At the DFT-r2SCAN level, YCuF6 in R-3 shows an isochoric specific heat at 298 K of 0.629 J/(g K).
According to DFT-PBEsol, rhombohedral ScSiO in R3̄m has a formation energy of -2.1 eV per atom.